DFT results

Task: estimate the r²SCAN with HSE06 band edges result for a nickel dopant on a hafnium site (Ni<sub>Hf</sub>) in monoclinic hafnium oxide in P2<sub>1</sub>/c.
Answer: emission FWHM at 300 K for electron capture in charge state -1 0.67 eV

Task: estimate the DFT-r2SCAN result for Sc3SnB in Pm-3m.
Answer: V<sub>zz</sub> at the Sc nucleus -11.6 ×10²¹ V/m², scandium electric field gradient (EFG) asymmetry parameter 0.00, absolute value of the nuclear quadrupole coupling constant of scandium 61.8 MHz, highest Sc NQR frequency 13.3 MHz, V<sub>zz</sub> at the Sn nucleus 0.00 ×10²¹ V/m² and V<sub>zz</sub> at the B nucleus 0.00 ×10²¹ V/m²

Q: What does DFT-r2SCAN give for cubic ScRh<sub>2</sub>Al in Fm-3m?
A: The Drude plasma frequency is 2.79 eV, the root mean square (RMS) electron velocity on the Fermi surface is 6.24 ×10⁵ m/s and the interconnect figure of merit ρλ is 40.6 ×10⁻¹⁶ Ω m².

Task: estimate the r²SCAN+rVV10 shifted to the HSE06 gap result for rhombohedral MgGa<sub>2</sub>Se<sub>2</sub>S<sub>2</sub> in R-3m.
Answer: ordinary refractive index at 589 nm 2.54 and refractive index along the c axis at 589 nm 2.56

Q: What does DFT-r2SCAN give for Ba3MgTaNbO9 in P3m1?
A: The calculated minimum direct band gap is 3.72 eV and the calculated band gap with SOC is 3.49 eV.

Q: What does r²SCAN+rVV10 give for monoclinic C<sub>8</sub>H<sub>2</sub>O<sub>4</sub>Cl<sub>4</sub> in P2<sub>1</sub>/c?
A: The m<sub>e</sub>* is 10.00 mₑ.

Q: What does DFT-r2SCAN give for orthorhombic Hf<sub>2</sub>ZrN in Cmmm?
A: The RMS atomic displacement (Hf, a axis, 298 K) is 0.060 Å, the rms vibrational amplitude of Hf in the b direction at 298 K is 0.060 Å, the rms displacement of Hf along c at 298 K is 0.059 Å, the RMS atomic displacement (Zr, a axis, 298 K) is 0.062 Å, the rms vibrational amplitude of Zr in the b direction at 298 K is 0.077 Å and the rms displacement of Zr along c at 298 K is 0.062 Å.

Task: estimate the SevenNet-0 (machine-learned potential) result for tetragonal Sn<sub>2</sub>ClF<sub>5</sub> in I4mm.
Answer: formation energy from the elements -2.16 eV/atom

Q: What does r²SCAN+rVV10 give for monoclinic C<sub>12</sub>H<sub>12</sub>CaN<sub>2</sub>O<sub>8</sub> in P2<sub>1</sub>/c?
A: The E above hull is 266 meV/atom, the cohesive energy of the solid is 5.03 eV/atom and the density ρ is 1.75 g/cm3.

Task: estimate the DFT-r2SCAN result for Zr4Co2N in Fd-3m.
Answer: slope of ln(magnetic moment) vs. ln(volume) 2.60 and hydrostatic bulk modulus 153 GPa

Task: estimate the r²SCAN+U result for Ca8La8CdCo7Nb8O48 in P1.
Answer: cell volume per atom 12.6 Å³ per atom

Task: estimate the r²SCAN+rVV10 shifted to the HSE06 gap result for triclinic PdTeCl<sub>2</sub> in P-1.
Answer: n(589 nm) at 16° from c 3.66, refractive index at 589 nm in a direction 33° from the b axis 3.94 and real part of the refractive index at 589 nm with the electric field 23° off the a axis 4.37